First-principles data

We ran DFT-r2SCAN on intermetallic Sr3Pd6In2 [Im-3m, cubic] and found that its interstitial electron count per f.u. is 0.14. We ran DFT-r2SCAN on intermetallic Zr3TiPd2 [P4mm, tetragonal] and found that its interstitial electron count per f.u. is 0.27. We ran DFT-r2SCAN on scandium nickel germanide (Sc3Ni6Ge2) [Im-3m, cubic] and found that its interstitial electron count per f.u. is 0.20. We ran DFT-r2SCAN on scandium magnesium cobalt carbide (Sc2MgCoC) [P4/mmm, tetragonal] and found that its interstitial electron count per f.u. is 0.83.